First-principles data

Calculations on orthorhombic GeSe (+1% uniaxial strain parallel to [010]) with rVV10 yield a lowest zone-centre optic mode frequency (negative when imaginary) of 22.01 cm⁻¹. Calculations on Ag1 Cs3 K2 Sb2 (R-3m, no. 166) with DFT-r2SCAN yield a lowest zone-centre optic mode frequency (negative when imaginary) of 34.62 cm⁻¹. With optB88-vdW, we obtain for B1 Ga1 Ti1 (P-6m2, no. 187) (ε_biax = +1% in the (0001) plane) a lowest zone-centre optic mode frequency (negative when imaginary) of 73.52 cm⁻¹. With GFN1-xTB (tight binding), we obtain for NaAg4Cl5 (I4/mmm) (+1.5% uniaxial strain along [001]) a lowest zone-centre optic mode frequency (negative when imaginary) of 15.88 cm⁻¹. Calculations on Se1 Zr2 (P6_3/mmc, no. 194) with optB88-vdW yield a lowest zone-centre optic mode frequency (negative when imaginary) of 82.01 cm⁻¹. With PET-OMAD-S (machine-learned potential), we obtain for Ca6 Se8 Zr1 (Fm-3m, no. 225) a lowest zone-centre optic mode frequency (negative when imaginary) of 70.04 cm⁻¹, an isotropic average of the lattice thermal conductivity tensor at 300 K of 3.865 W/m·K and a Tr(κ_L)/3 at 300 K with zero isotopic mass variance of 3.974 W/m·K. Calculations on Ni1 O6 Sc2 V1 (R3, no. 146) with MACE-MPA-0 (machine-learned potential) yield a lowest zone-centre optic mode frequency (negative when imaginary) of 114.3 cm⁻¹. With PET-OMat-S (machine-learned potential), we obtain for Cu1 Pb1 Rh2 (Fm-3m, no. 225) a lowest zone-centre optic mode frequency (negative when imaginary) of 140.4 cm⁻¹. Calculations on β-MoGe2 (-1.6% uniaxial strain parallel to [001]) with DFT-r2SCAN yield a lowest zone-centre optic mode frequency (negative when imaginary) of 188.5 cm⁻¹. With PET-MAD-S 1.6 (machine-learned potential), we obtain for Mo1 Nb1 P3 Ti1 (R3, no. 146) a lowest zone-centre optic mode frequency (negative when imaginary) of 193.8 cm⁻¹. Calculations on Al1 Bi3 Ga3 P1 (Amm2, no. 38) with DFT-PBEsol yield a lowest zone-centre optic mode frequency (negative when imaginary) of 22.36 cm⁻¹. With DFT-PBEsol, we obtain for half-Heusler ZrRuTe (under uniaxial strain of +2.4% in the [111] direction, other dimensions fixed) a lowest zone-centre optic mode frequency (negative when imaginary) of 172.8 cm⁻¹. Calculations on Al1 Li2 (C2/m, no. 12) with PET-OMAD-S (machine-learned potential) yield a lowest zone-centre optic mode frequency (negative when imaginary) of 57.48 cm⁻¹. Calculations on Ag1 Ga1 Ge5 (P4/mmm, no. 123) with DFT-HSE06 yield a lowest zone-centre optic mode frequency (negative when imaginary) of -47.47 cm⁻¹. Calculations on Mo1 Ta1 W2 Zr2 (Amm2, no. 38) with DFT-PBEsol yield a lowest zone-centre optic mode frequency (negative when imaginary) of 108.7 cm⁻¹, an electron-phonon coupling constant λ of 1.088 and an electron mean free path (EMFP) at 300 K of 3.474 nm. With r²SCAN+D3(BJ), we obtain for VSe2 (P63mc) (remark: doubtful) a lowest zone-centre optic mode frequency (negative when imaginary) of 25.92 cm⁻¹.